First-principles data

With LDA, we obtain for Al1 Pt1 Si1 (F-43m) a cell volume V of 190.7 Å³ and a number of atoms in the cell of 12.
Calculations on GaH3 (gallane) (P2_1/c) with r²SCAN+D4 yield a cell volume V (16 atoms) of 227.7 Å³.
Calculations on Li10 Mg9 O24 Ta4 (P1) with r²SCAN yield a cell volume V (47 atoms) of 446.5 Å³.
With OFR2, we obtain for As1 Hf2 Sc1 (Cmcm) a cell volume V of 321.2 Å³, a number of atoms in the cell of 16 and a volume per atom of 20.08 Å³.
Calculations on Sb (antimony) (C2/m) with optB88-vdW yield a cell volume V (4 atoms) of 136.6 Å³ and a volume per atom of 34.15 Å³.
With AM05, we obtain for Cs3SO4H (P-43m) a cell volume V (9 atoms) of 217.3 Å³ and a volume per atom of 24.15 Å³.
Calculations on Pt4 Si4 Ti1 Zr2 (Immm) with r²SCAN yield a cell volume V (22 atoms) of 352.8 Å³.
Calculations on ordered Cd0.75Zn0.25Se0.5Te0.5 (P3m1) with r²SCAN yield a cell volume V (8 atoms) of 243.1 Å³.
Calculations on Bi1 Ru1 (Pnma) with r²SCAN yield a cell volume V of 164.6 Å³ and a number of atoms in the cell of 8.
With r²SCAN, we obtain for Al7 N1 P6 (R3m) a cell volume V (hexagonal axes) of 796.6 Å³, a number of atoms in the cell of 42 and a volume per atom of 18.97 Å³.
Calculations on In1 Se2 (Cmcm) with r²SCAN yield a cell volume V (Z = 4) of 296.6 Å³.
With r²SCAN+U+rVV10, we obtain for Mn2 Na3 O6 Y1 (P-1) a cell volume V (12 atoms) of 140.5 Å³.
With r²SCAN, we obtain for CsCl-type ZrRh a cell volume V (Z = 1) of 35.32 Å³.
Calculations on Al3 As5 In3 P1 (Cm) with PBEsol yield a cell volume V (Z = 2) of 598.6 Å³.
Calculations on Al3 As1 Sb2 (I-4m2) with r²SCAN yield a cell volume V of 326.5 Å³ and a number of formula units Z of 2.
Calculations on Cu1 I1 Sb1 (R-3m) with optB88-vdW yield a cell volume V (hexagonal axes, 18 atoms) of 548.1 Å³.
With r²SCAN, we obtain for B1 Fe2 Si2 Y2 (C2/m) a cell volume V (14 atoms) of 224.1 Å³.
With PBEsol, we obtain for ordered Ga0.75Al0.25Sb0.25As0.75 (Pmm2) a cell volume V (8 atoms) of 193.3 Å³.
With HSE06, we obtain for Ag2 Hg1 Se1 Si1 Te3 (Cm) a cell volume V (Z = 2) of 483.3 Å³.
Calculations on In6 Se7 (P2_1/m) with PET-MAD-S 1.6 (machine-learned potential) yield a cell volume V of 682.9 Å³ and a number of formula units Z of 2.
With GFN1-xTB (tight binding), we obtain for SnSi3CGe3 (Pmm2) a cell volume V of 164.1 Å³ and a number of formula units Z of 1.
With LDA, we obtain for ZnSiO3 (zinc metasilicate) (R-3c) a cell volume V (hexagonal axes, Z = 6) of 302.0 Å³.
Calculations on CaAlSiO4F (C2/c) with r²SCAN yield a cell volume V (Z = 4) of 344.3 Å³ and a volume per atom of 10.76 Å³.
Calculations on Sc2O3 (scandium oxide) (Immm) with vdW-DF3-opt2 yield a cell volume V (Z = 2) of 125.2 Å³.
Calculations on Tl5Br3I2 (C2/m) with PBEsol yield a cell volume V of 751.1 Å³ and a number of formula units Z of 2.
With r²SCAN, we obtain for Cl1 O8 Si2 Y3 (Pnma) a cell volume V of 752.1 Å³ and a number of atoms in the cell of 56.
Calculations on C20H22Cl2N2O6PdS2 (P-1) with r²SCAN+rVV10 yield a cell volume V of 570.9 Å³, a number of formula units Z of 1 and a volume per atom of 10.38 Å³.
With rev-vdW-DF2, we obtain for Br1 Ga1 S1 (Pmmn) a cell volume V of 138.4 Å³, a number of atoms in the cell of 6 and a volume per atom of 23.06 Å³.
With r²SCAN-L, we obtain for Ag1 Cu3 Ga2 (P3m1) a cell volume V of 85.82 Å³, a number of atoms in the cell of 6 and a volume per atom of 14.30 Å³.
Calculations on O24 P5 Sb1 Ti4 Tl2 (C2) with HSE06 yield a cell volume V of 956.9 Å³, a number of formula units Z of 2 and a volume per atom of 13.29 Å³.
With r²SCAN, we obtain for Ga1 Si1 Ti1 (Cmcm) a cell volume V of 179.3 Å³, a number of formula units Z of 4 and a volume per atom of 14.94 Å³.
With r²SCAN, we obtain for Br1 F1 Tl1 (P4/mbm) a cell volume V of 319.1 Å³ and a number of formula units Z of 4.